Calculated properties

rhombohedral Au3 Ir3 La8 Rh1 (R-3m) was studied in r2SCAN, where its interband imaginary permittivity ε″ at 3 eV equals 14 and its interband imaginary permittivity ε″ at 5 eV equals 7.2. tetragonal As3 Cu1 Ir4 La2 (P-4m2) was studied in r2SCAN, where its interband imaginary permittivity ε″ at 3 eV equals 14 and its interband imaginary permittivity ε″ at 5 eV equals 9.4. Within r2SCAN, tetragonal Al3 Cu2 Mn1 (P4/mmm) is found to have an interband imaginary permittivity ε″ at 3 eV of 17 and an interband imaginary permittivity ε″ at 5 eV of 7.2. tetragonal As2 Ba4 Bi1 (I-42d) was studied in r2SCAN+rVV10, where its interband imaginary permittivity ε″ at 3 eV equals 6.5 and its interband imaginary permittivity ε″ at 5 eV equals 8.7. tetragonal Ca1 Ni1 Sb1 (I41md) was studied in r2SCAN, where its interband imaginary permittivity ε″ at 0.5 eV equals 11, its interband imaginary permittivity ε″ at 0.75 eV equals 15, its interband imaginary permittivity ε″ at 1 eV equals 14, its interband imaginary permittivity ε″ at 1.25 eV equals 18, its interband imaginary permittivity ε″ at 1.5 eV equals 21 and its interband imaginary permittivity ε″ at 2 eV equals 8.0. Within r2SCAN, monoclinic Al1 In1 Mg5 (C2/c) is found to have an interband imaginary permittivity ε″ at 0.5 eV of 96, an interband imaginary permittivity ε″ at 0.75 eV of 67, an interband imaginary permittivity ε″ at 1 eV of 57, an interband imaginary permittivity ε″ at 1.25 eV of 71, an interband imaginary permittivity ε″ at 1.5 eV of 49 and an interband imaginary permittivity ε″ at 2 eV of 20. orthorhombic Ag2 Sb2 Y1 (Cmcm) was studied in r2SCAN, where its interband imaginary permittivity ε″ at 0.5 eV equals 45, its interband imaginary permittivity ε″ at 0.75 eV equals 28, its interband imaginary permittivity ε″ at 1 eV equals 25, its interband imaginary permittivity ε″ at 1.25 eV equals 21, its interband imaginary permittivity ε″ at 1.5 eV equals 18 and its interband imaginary permittivity ε″ at 2 eV equals 14. tetragonal Ge2 Ir1 La1 Ni1 (I-4m2) was studied in r2SCAN, where its interband imaginary permittivity ε″ at 3 eV equals 10 and its interband imaginary permittivity ε″ at 5 eV equals 8.7. Within r2SCAN, tetragonal Cr1 Rh2 Zn1 (P4/mmm) is found to have an interband imaginary permittivity ε″ at 0.5 eV of 64, an interband imaginary permittivity ε″ at 0.75 eV of 51, an interband imaginary permittivity ε″ at 1 eV of 44, an interband imaginary permittivity ε″ at 1.25 eV of 37, an interband imaginary permittivity ε″ at 1.5 eV of 39 and an interband imaginary permittivity ε″ at 2 eV of 33. hexagonal Cu1 Ge1 La1 (P-6m2) was studied in r2SCAN, where its interband imaginary permittivity ε″ at 3 eV equals 11 and its interband imaginary permittivity ε″ at 5 eV equals 9.8. Within r2SCAN, monoclinic Ag3 Pd2 Sr4 (C2/m) is found to have an interband imaginary permittivity ε″ at 0.5 eV of 59, an interband imaginary permittivity ε″ at 0.75 eV of 48, an interband imaginary permittivity ε″ at 1 eV of 30, an interband imaginary permittivity ε″ at 1.25 eV of 19, an interband imaginary permittivity ε″ at 1.5 eV of 14 and an interband imaginary permittivity ε″ at 2 eV of 7.9. Li2ZnGa (F-43m) was studied in r2SCAN, where its interband imaginary permittivity ε″ at 0.5 eV equals 40, its interband imaginary permittivity ε″ at 0.75 eV equals 19, its interband imaginary permittivity ε″ at 1 eV equals 6.3, its interband imaginary permittivity ε″ at 1.25 eV equals 3.2, its interband imaginary permittivity ε″ at 1.5 eV equals 1.9 and its interband imaginary permittivity ε″ at 2 eV equals 0.95.